Simulation summary

[r2SCAN+rVV10 shifted to the HSE06 gap] C10H16O10Zn [P-1]: direct absorption onset at α = 1 μm⁻¹ = 4.25 eV, calculated onset energy in excess of the band gap E_g = 0.07 eV, direct absorption onset at α = 10 μm⁻¹ = 4.40 eV, direct optical absorption coefficient α at λ = 589 nm = 0.00 per μm, ideal solar cell efficiency for a 0.5 μm thick absorber with direct absorption only = 0.0 %
[r2SCAN+rVV10] SrCaZrPbO6 [R3], under uniaxial strain of +0.8% in the [1-100] direction: strain-induced change in total energy = 0.511 meV/atom, applied uniaxial stress (σ > 0 for tension) = 1.479 GPa
[DFT (r2SCAN)] Sc4In2O [I4/mmm]: mean Bader effective charge Q_B of Sc = 1.46 e, mean Bader effective charge Q_B of In = -2.15 e, mean Bader effective charge Q_B of O = -1.55 e
[DFT (r2SCAN)] TiNiIr [P63/mmc]: Ti 3d contribution to N(E_F) in states per eV per Ti atom = 0.38, Ni 3d contribution to N(E_F) in states per eV per Ni atom = 0.59, Ir 5d contribution to N(E_F) in states per eV per Ir atom = 0.59
[PET-OMAD-S (machine-learned potential)] Ti3WN6 [Cmc2_1]: lowest zone-center optical phonon frequency (negative if imaginary) = 36.58 1/cm
[DFT (r2SCAN)] TiAgAl2 [P4/mmm]: calculated band gap = 0.00 eV
[DFT (r2SCAN)] lithium cyanide [Pnma]: C–N nearest-neighbor distance = 1.17 Å, Li–N nearest-neighbor distance = 2.05 Å
[DFT (r2SCAN)] Sr2Pt4AgGa3 [P-4m2]: average Bader volume per Sr atom = 17.6 Å^3, average Bader volume per Pt atom = 24.9 Å^3, average Bader volume per Ag atom = 18.9 Å^3, average Bader volume per Ga atom = 15.0 Å^3
[PBE0] monoclinic gallia, Ca–vacancy complex (Ca_Ga–V_Ga) (remark: Ca_Ga–v_Ga can rearrange into a lower defect): metastable transition level ε(-/2-) measured from the VBM = 2.89 eV
[r2SCAN+rVV10] Ba2YScTe5 [Cmc21]: electron effective mass m* = 0.47 m_e
[DFT (LDA)] MgMnCr4Se8 [I-4m2], Co at the Cr position, sublattice concentration 1/8 (remark: doubtful): calculated HOMO-LUMO gap = 0.153 eV
[r2SCAN+rVV10] C13H9N5O2 [P-1]: pressure coefficient of the band gap dE_g/dP = -70.7 meV/GPa, calculated ∂E_g/∂(ln V) = 0.96 eV, calculated dE_g^dir/d ln V = 1.14 eV, bulk modulus of elasticity = 13.6 GPa
[DFT (r2SCAN)] Sr2CaMg [I4/mmm]: energy above hull (E_hull) = 43 meV/atom, E_coh = 1.86 eV/atom, volumetric mass density = 2.28 g cm⁻³
[r2SCAN+rVV10] Fe(110) on top of OsSb2(010) (remark: this method failed a lab check: work of separation): interface separation energy = 2.56 J m-2
[r2SCAN+rVV10] KLaMgBr6 [P-31c]: 3p orbital population per K atom (occupied states) = 6.0, DOS-weighted average of E − E_VBM over occupied K 3p states = -11.53 eV, 5d orbital population per La atom (occupied states) = 1.6, 4f orbital population per La atom (occupied states) = 0.2, DOS-weighted average of E − E_VBM over occupied La 4f states = -0.56 eV, 4p orbital population per Br atom (occupied states) = 5.6
[r2SCAN+U] Mn3Ti(PO4)4 [Pm]: bulk modulus K = 47 GPa